Computed values

HSE06+D3 run on C5H6N2O4 (P-1), external pressure of 3 GPa finished: longest C–X distance (X = first-shell neighbor) = 1.306 Å, volume change = -12.94 %
r²SCAN+D3(BJ) run on C4H8N10O8 (P-1), at 3 GPa finished: longest C–X distance (X = first-shell neighbor) = 1.441 Å, volume change = -10.35 %